Computed values

NbNi4Rh [F-43m] / DFT (r2SCAN) / energy above hull: 0.0 meV/atom / cohesive energy: 5.34 eV/atom / states at Fermi level: 0.61 per eV per atom / unenhanced Sommerfeld coefficient: 8.70 mJ/(mol K²) / density: 9.91 g/cm³
Ca2Ag3AuAl4 [P-4m2] / DFT (r2SCAN) / energy above hull: 71 meV/atom / cohesive energy: 3.40 eV/atom / states at Fermi level: 0.41 per eV per atom / unenhanced Sommerfeld coefficient: 9.6 mJ/(mol K²) / density: 5.72 g/cm³ / formation energy with spin-orbit coupling: -0.353 eV/atom
LuNi4Au [F-43m] / DFT (r2SCAN) / energy above hull: 4 meV/atom / cohesive energy: 4.77 eV/atom / states at Fermi level: 0.86 per eV per atom / unenhanced Sommerfeld coefficient: 12.12 mJ/(mol K²) / density: 12.51 g/cm³ / formation energy with spin-orbit coupling: -0.386 eV/atom
MgPdPtSn [F-43m] / DFT (r2SCAN) / energy above hull: 35 meV/atom / cohesive energy: 4.37 eV/atom / states at Fermi level: 0.34 per eV per atom / unenhanced Sommerfeld coefficient: 3.16 mJ/(mol K²) / density: 11.02 g/cm³ / formation energy with spin-orbit coupling: -0.652 eV/atom
Sc3HfNi4 [I4/mmm] / DFT (r2SCAN) / energy above hull: 19 meV/atom / cohesive energy: 5.09 eV/atom / states at Fermi level: 0.70 per eV per atom / unenhanced Sommerfeld coefficient: 13.12 mJ/(mol K²) / density: 7.26 g/cm³ / formation energy with spin-orbit coupling: -0.458 eV/atom
Ti3C2 MXene [P63/mmc] / DFT (r2SCAN) / energy above hull: 89 meV/atom / cohesive energy: 6.67 eV/atom / states at Fermi level: 0.27 per eV per atom / unenhanced Sommerfeld coefficient: 3.20 mJ/(mol K²) / density: 4.53 g/cm³
Hf3Ru2Ag [P4/mmm] / DFT (r2SCAN) / energy above hull: 78 meV/atom / cohesive energy: 6.29 eV/atom / states at Fermi level: 0.43 per eV per atom / unenhanced Sommerfeld coefficient: 6.12 mJ/(mol K²) / density: 13.14 g/cm³ / formation energy with spin-orbit coupling: -0.542 eV/atom
BaRuAgP [P4/nmm] / DFT (r2SCAN) / energy above hull: 51 meV/atom / cohesive energy: 4.38 eV/atom / states at Fermi level: 0.46 per eV per atom / unenhanced Sommerfeld coefficient: 4.36 mJ/(mol K²) / density: 6.67 g/cm³
SmPdCd [P-62m] / DFT (r2SCAN) / energy above hull: 0.0 meV/atom / states at Fermi level: 0.70 per eV per atom / unenhanced Sommerfeld coefficient: 4.92 mJ/(mol K²) / density: 9.18 g/cm³
ScIrTe [F-43m] / DFT (r2SCAN) / energy above hull: 76 meV/atom / cohesive energy: 5.49 eV/atom / states at Fermi level: 0.004 per eV per atom / unenhanced Sommerfeld coefficient: 0.03 mJ/(mol K²) / density: 9.68 g/cm³ / formation energy with spin-orbit coupling: -0.993 eV/atom
B2 LuHg / DFT (r2SCAN) / energy above hull: 0.0 meV/atom / cohesive energy: 2.91 eV/atom / states at Fermi level: 0.52 per eV per atom / unenhanced Sommerfeld coefficient: 2.46 mJ/(mol K²) / density: 13.17 g/cm³ / formation energy with spin-orbit coupling: -0.585 eV/atom
PdCu2Au [P4/mmm] / DFT (r2SCAN) / energy above hull: 0.0 meV/atom / cohesive energy: 3.96 eV/atom / states at Fermi level: 0.26 per eV per atom / unenhanced Sommerfeld coefficient: 2.40 mJ/(mol K²) / density: 12.91 g/cm³ / formation energy with spin-orbit coupling: -0.144 eV/atom
Ag5PSe6 [C2/m] / DFT (r2SCAN) / energy above hull: 100 meV/atom / cohesive energy: 2.79 eV/atom / states at Fermi level: 0.44 per eV per atom / unenhanced Sommerfeld coefficient: 12.4 mJ/(mol K²) / density: 7.00 g/cm³
YbAu3Ga7 [R-3c] / DFT (r2SCAN) / energy above hull: 8 meV/atom / cohesive energy: 3.30 eV/atom / states at Fermi level: 0.47 per eV per atom / unenhanced Sommerfeld coefficient: 12.1 mJ/(mol K²) / density: 10.34 g/cm³ / formation energy with spin-orbit coupling: -0.403 eV/atom
Fr2SbBr6 [Fm-3m] / r²SCAN+rVV10 / energy above hull: 0.0 meV/atom / states at Fermi level: 0.41 per eV per atom / unenhanced Sommerfeld coefficient: 8.64 mJ/(mol K²) / density: 5.40 g/cm³ / formation energy with spin-orbit coupling: -1.295 eV/atom
Y2Co3Si5 [Ibam] / DFT (r2SCAN) / energy above hull: 0.0 meV/atom / cohesive energy: 5.28 eV/atom / states at Fermi level: 0.46 per eV per atom / unenhanced Sommerfeld coefficient: 10.8 mJ/(mol K²) / density: 5.60 g/cm³
Y3Rh8Pd [R3m] / DFT (r2SCAN) / energy above hull: 59 meV/atom / cohesive energy: 5.57 eV/atom / states at Fermi level: 0.89 per eV per atom / unenhanced Sommerfeld coefficient: 25.2 mJ/(mol K²) / density: 9.71 g/cm³
Sc2ZrRu3 [P-3m1] / DFT (r2SCAN) / energy above hull: 1 meV/atom / cohesive energy: 6.10 eV/atom / states at Fermi level: 0.52 per eV per atom / unenhanced Sommerfeld coefficient: 7.32 mJ/(mol K²) / density: 8.08 g/cm³
CeRhSiH [P4/nmm] / DFT (r2SCAN) / energy above hull: 0.0 meV/atom / cohesive energy: 5.07 eV/atom / states at Fermi level: 0.68 per eV per atom / unenhanced Sommerfeld coefficient: 6.40 mJ/(mol K²) / density: 7.05 g/cm³
Pd2InF8 [C2/m] / r²SCAN+rVV10 / energy above hull: 85 meV/atom / cohesive energy: 3.58 eV/atom / states at Fermi level: 0.11 per eV per atom / unenhanced Sommerfeld coefficient: 2.8 mJ/(mol K²) / density: 5.46 g/cm³
Y2Pt3AgAl4 [P-4m2] / DFT (r2SCAN) / energy above hull: 45 meV/atom / cohesive energy: 5.26 eV/atom / states at Fermi level: 0.57 per eV per atom / unenhanced Sommerfeld coefficient: 13.4 mJ/(mol K²) / density: 8.72 g/cm³ / formation energy with spin-orbit coupling: -1.005 eV/atom
RhHf3S6 [R-3] / DFT (r2SCAN) / energy above hull: 85 meV/atom / cohesive energy: 5.77 eV/atom / states at Fermi level: 0.32 per eV per atom / unenhanced Sommerfeld coefficient: 7.5 mJ/(mol K²) / density: 7.03 g/cm³ / formation energy with spin-orbit coupling: -1.537 eV/atom
AgCu2Br6 [C2/c] / r²SCAN+U+rVV10 / energy above hull: 97 meV/atom / states at Fermi level: 0.53 per eV per atom / unenhanced Sommerfeld coefficient: 11.16 mJ/(mol K²) / density: 5.01 g/cm³
NiCo5S8 [F-43m] / DFT (r2SCAN) / energy above hull: 7 meV/atom / cohesive energy: 4.24 eV/atom / states at Fermi level: 0.31 per eV per atom / unenhanced Sommerfeld coefficient: 10.1 mJ/(mol K²) / density: 4.92 g/cm³